DFT results

PBEsol+DMFT at 600 K with a fixed double counting, paramagnetic predicts that GeTi3 in I-4 has an Eg (DMFT, paramagnetic) of 0.0 eV, a DMFT mass enhancement 1/Z of 1.23, a γ per formula unit (DMFT) of 14.2 mJ/(mol K²), an instantaneous on-site magnetic moment m_inst (DMFT) of 1.673 μ_B and a local magnetic moment at long times in dynamical mean-field theory of 0.20 μ_B.
r2SCAN meta-GGA predicts that an antiperovskite CCo3Mg(100) slab (MgCo-terminated, with Co2C beneath) has a work function Φ of 4.41 eV.
r²SCAN+SOC gives conduction-band electrons in AsInO3 in R3m a Seebeck coefficient at 600 K and a carrier concentration of 1e+18 cm⁻³ of -493 uV/K, a Seebeck coefficient at 600 K and a carrier concentration of 1e+19 cm⁻³ of -298 uV/K and a Seebeck coefficient at 600 K and a carrier concentration of 1e+20 cm⁻³ of -124 uV/K.
r2SCAN meta-GGA gives Ag3Li3P2S8 in P1 an average Bader volume of Li of 3.7 Å³, an average Bader volume of Ag of 22.1 Å³, an average Bader volume of P of 10.5 Å³ and an average Bader volume of S of 28.7 Å³.
r²SCANh predicts that O6Ra4Ti in I4/mmm has a theoretical minimum direct band gap of 2.97 eV, a density of 8.41 g cm⁻³ and a formation energy with respect to competing phases of 49 meV/atom.
r²SCAN+SOC gives Au3Sb2Sn in Fmmm a volume of 23.0 Å³ per atom.
PET-OMat-S (machine-learned potential) gives AsCTiW in P-6m2 a volume of 13.3 Å³ per atom.
r2SCAN meta-GGA gives Al2CNOSc in R-3m a Fröhlich coupling constant α for electrons of 1.68, a polaronic binding energy of a conduction electron of 134 meV and an effective longitudinal optical phonon frequency of 78 meV.
GGA-PBEsol gives La2O5Pd2 in P4_2/m (under +3% shear between [001] and [110]) (remark: without LO-TO splitting) a highest phonon wavenumber at q = 0 (without LO–TO splitting) of 557 1/cm.
r2SCAN meta-GGA predicts that NiRh2Sb in Pmmn has a Rh 4d orbital occupancy per atom of 8.5, a Rh 4d-band center vs. EF (occupied states) of -2.83 eV, a Ni 3d orbital occupancy per atom of 8.8, a Ni 3d-band center vs. EF (occupied states) of -1.77 eV, a Sb 5s orbital occupancy per atom of 1.5 and a Sb 5s-band center vs. EF (occupied states) of -11.11 eV.
r²SCAN+rVV10 predicts that InNaTe2 in I4/mcm (elements: metals) has a lowest E_f (antisite pair) of 1.98 eV.
r2SCAN meta-GGA gives Ag2BiF6 in C2/m a volume of 16.6 Å³ per atom.
r2SCAN meta-GGA predicts that NSSc2 in P6_3/mmc has an absorption cross section per particle volume (C_abs/V) for a small sphere immersed in water, 400 to 700 nm of 18 μm²/μm³ and an absorption cross section per particle volume (C_abs/V) for a small sphere immersed in water, 700 to 1350 nm of 13 μm²/μm³.
r²SCAN+rVV10 gives Ba2CePaS6 in P2_1/c a Ba 5p orbital occupancy per atom of 6.0, a barium 5p band centre (filled states only, valence band top at zero) of -13.65 eV, a Ce 5d orbital occupancy per atom of 1.8, a Ce 4f orbital occupancy per atom of 1.2, a cerium 4f band centre (filled states only, valence band top at zero) of -0.32 eV and a Pa 6d orbital occupancy per atom of 2.8.
HSE06 hybrid DFT gives conduction-band electrons in DySb (dysprosium antimonide) in Fm-3m a Seebeck coefficient at 900 K and a carrier concentration of 1e+18 cm⁻³ of -12 uV/K, a Seebeck coefficient at 900 K and a carrier concentration of 1e+19 cm⁻³ of -12 uV/K, a Seebeck coefficient at 900 K and a carrier concentration of 1e+20 cm⁻³ of -14 uV/K and a Seebeck coefficient at 900 K and a carrier concentration of 1e+21 cm⁻³ of -24 uV/K.
HSE06 hybrid DFT predicts that C on Al's site next to interstitial O in alpha-Al2O3 in R-3c (remark: C_Al–O_i(-7) is lower with its parts further apart; the host may rearrange around C_Al–O_i(-7); some electrons of C_Al–O_i(-7) may be the host's own; C_Al–O_i(-7) may not be converged; shallow levels aren't counted) has a lowest stable charge state q_min of -7 e.
r²SCAN+U gives CdF9K3Mn2 in P-3m1 an E_hull of 11 meV/atom and a density of 3.66 g cm⁻³.
r2SCAN meta-GGA predicts that Zr3TaN2 in Cmcm has a free-carrier plasma energy without interband screening of 4.15 eV, a minimum unscreened plasma energy over polarizations of 3.31 eV, a position of the lowest plasmon resonance of 17.86 eV, a solar absorptance of an opaque sample of 47 %, a daylight transmittance of a 10 nm film of 27 % and a hyperbolic window width of 0.00 eV.
r²SCAN and HSE06 gives BaCuF4 in Cmc2_1 a k²_max (thickness-shear mode) of 8.8 %, a highest transverse thin-film piezoelectric coefficient e31,f of 0.67 C m⁻² and a maximum harvesting FOM (e31,f)²/(ε_0ε_r) of 4.8 GPa.
r²SCAN with HSE06 band edges gives F on O's site in KNa2BO3 in Pmmn (site 2b at 0.25 0.75 0.96, in the growth that favours it most) an E_form (EF at midgap) of 0.77 eV.
r2SCAN meta-GGA gives PbPd4Sc4Sn in P4/m a volume of 19.3 Å³ per atom.
r2SCAN meta-GGA gives Cr3CuTa2 in P6_3/mmc an ε″ (interband, 3 eV) of 20 and an ε″ (interband, 5 eV) of 12.
r²SCAN+rVV10 with HSE06 band edges gives Li replacing Hg in Cd2HgSSe2 in Cmc2_1 a (0/-) defect level above the top of the valence band of 0.04 eV and a (0/-) defect level below the bottom of the conduction band of 1.16 eV.
r2SCAN meta-GGA gives ErFeIr in Imma a B0 of 158 GPa.